DFT results

Within r2SCAN meta-GGA, CaYSi4 (Immm) is found to have an electric field gradient (EFG) Vzz at silicon nuclei of 2.08 ×10²¹ V/m² and a (Vxx − Vyy)/Vzz at the Si site of 0.80. Hf5C4N (Immm) was studied in r2SCAN meta-GGA, where its electric field gradient (EFG) Vzz at nitrogen nuclei equals 0.70 ×10²¹ V/m², its (Vxx − Vyy)/Vzz at the N site equals 0.86, its magnitude of the N quadrupole coupling constant equals 0.345 MHz and its highest NQR transition frequency for N equals 0.333 MHz. Within r2SCAN meta-GGA, Zn2GaTaN4 (Pmn21) is found to have an electric field gradient (EFG) Vzz at zinc nuclei of -1.65 ×10²¹ V/m², a (Vxx − Vyy)/Vzz at the Zn site of 0.85, a magnitude of the Zn quadrupole coupling constant of 4.88 MHz, a highest NQR transition frequency for Zn of 1.32 MHz, an electric field gradient (EFG) Vzz at gallium nuclei of -2.22 ×10²¹ V/m² and a (Vxx − Vyy)/Vzz at the Ga site of 0.55. VSb3(PO4)4 (Pm) was studied in r2SCAN+U, where its electric field gradient (EFG) Vzz at vanadium nuclei equals 8.02 ×10²¹ V/m², its (Vxx − Vyy)/Vzz at the V site equals 0.22, its magnitude of the V quadrupole coupling constant equals 10.1 MHz and its highest NQR transition frequency for V equals 2.15 MHz. Within r2SCAN meta-GGA, YSbS (P4/nmm) is found to have an electric field gradient (EFG) Vzz at sulfur nuclei of -3.83 ×10²¹ V/m², a (Vxx − Vyy)/Vzz at the S site of 0.00, a magnitude of the S quadrupole coupling constant of 6.43 MHz and a highest NQR transition frequency for S of 3.21 MHz. MgGaSb (Pnma) was studied in r2SCAN meta-GGA, where its electric field gradient (EFG) Vzz at magnesium nuclei equals 0.22 ×10²¹ V/m², its (Vxx − Vyy)/Vzz at the Mg site equals 0.40, its magnitude of the Mg quadrupole coupling constant equals 1.05 MHz, its highest NQR transition frequency for Mg equals 0.306 MHz, its electric field gradient (EFG) Vzz at gallium nuclei equals -4.93 ×10²¹ V/m² and its (Vxx − Vyy)/Vzz at the Ga site equals 0.11. Ag6Au2Zn (C2/m) was studied in r2SCAN meta-GGA, where its electric field gradient (EFG) Vzz at zinc nuclei equals 3.82 ×10²¹ V/m², its (Vxx − Vyy)/Vzz at the Zn site equals 0.72, its magnitude of the Zn quadrupole coupling constant equals 11.3 MHz and its highest NQR transition frequency for Zn equals 3.12 MHz. V2MnGa (Immm) was studied in r2SCAN meta-GGA, where its electric field gradient (EFG) Vzz at vanadium nuclei equals -1.51 ×10²¹ V/m², its (Vxx − Vyy)/Vzz at the V site equals 0.57, its magnitude of the V quadrupole coupling constant equals 1.90 MHz, its highest NQR transition frequency for V equals 0.393 MHz, its electric field gradient (EFG) Vzz at manganese nuclei equals -5.35 ×10²¹ V/m² and its (Vxx − Vyy)/Vzz at the Mn site equals 0.13. SrAcGa3 (Cmcm) was studied in r2SCAN meta-GGA, where its electric field gradient (EFG) Vzz at strontium nuclei equals 1.01 ×10²¹ V/m², its (Vxx − Vyy)/Vzz at the Sr site equals 0.83, its magnitude of the Sr quadrupole coupling constant equals 7.48 MHz, its highest NQR transition frequency for Sr equals 1.17 MHz, its electric field gradient (EFG) Vzz at actinium nuclei equals -4.47 ×10²¹ V/m² and its (Vxx − Vyy)/Vzz at the Ac site equals 0.26. CuHg2GaS4 (I-4) was studied in r2SCAN meta-GGA, where its electric field gradient (EFG) Vzz at copper nuclei equals -0.76 ×10²¹ V/m², its (Vxx − Vyy)/Vzz at the Cu site equals 0.00, its magnitude of the Cu quadrupole coupling constant equals 4.02 MHz, its highest NQR transition frequency for Cu equals 2.01 MHz, its electric field gradient (EFG) Vzz at gallium nuclei equals -0.70 ×10²¹ V/m² and its (Vxx − Vyy)/Vzz at the Ga site equals 0.00. Within r2SCAN meta-GGA, KEuP3O9 (P-6c2) is found to have an electric field gradient (EFG) Vzz at potassium nuclei of 0.99 ×10²¹ V/m², a (Vxx − Vyy)/Vzz at the K site of 0.00, a magnitude of the K quadrupole coupling constant of 1.45 MHz, a highest NQR transition frequency for K of 0.724 MHz, an electric field gradient (EFG) Vzz at europium nuclei of 0.44 ×10²¹ V/m² and a (Vxx − Vyy)/Vzz at the Eu site of 0.00. Within r2SCAN meta-GGA, ordered Na0.25Li0.75PaO3 (Im-3) is found to have an electric field gradient (EFG) Vzz at sodium nuclei of 0.00 ×10²¹ V/m², an electric field gradient (EFG) Vzz at lithium nuclei of 0.31 ×10²¹ V/m², a (Vxx − Vyy)/Vzz at the Li site of 0.17, a magnitude of the Li quadrupole coupling constant of 0.296 MHz, a highest NQR transition frequency for Li of 0.149 MHz and an electric field gradient (EFG) Vzz at protactinium nuclei of 1.40 ×10²¹ V/m². Within r2SCAN+rVV10, C13H17NO3 (P-1) is found to have an electric field gradient (EFG) Vzz at nitrogen nuclei of -7.68 ×10²¹ V/m², a (Vxx − Vyy)/Vzz at the N site of 0.30, a magnitude of the N quadrupole coupling constant of 3.80 MHz and a highest NQR transition frequency for N of 3.13 MHz. Cu2Ga (Pnma) was studied in r2SCAN meta-GGA, where its electric field gradient (EFG) Vzz at gallium nuclei equals -1.90 ×10²¹ V/m², its (Vxx − Vyy)/Vzz at the Ga site equals 0.93, its magnitude of the Ga quadrupole coupling constant equals 7.86 MHz and its highest NQR transition frequency for Ga equals 4.46 MHz. La6NiRuIn2 (R-3) was studied in r2SCAN meta-GGA, where its electric field gradient (EFG) Vzz at lanthanum nuclei equals 9.60 ×10²¹ V/m², its (Vxx − Vyy)/Vzz at the La site equals 0.33, its magnitude of the La quadrupole coupling constant equals 47.8 MHz, its highest NQR transition frequency for La equals 10.1 MHz, its electric field gradient (EFG) Vzz at ruthenium nuclei equals 0.80 ×10²¹ V/m² and its (Vxx − Vyy)/Vzz at the Ru site equals 0.02. trimanganese silicide (Pmm2) was studied in r2SCAN meta-GGA, where its electric field gradient (EFG) Vzz at silicon nuclei equals 3.24 ×10²¹ V/m² and its (Vxx − Vyy)/Vzz at the Si site equals 0.12.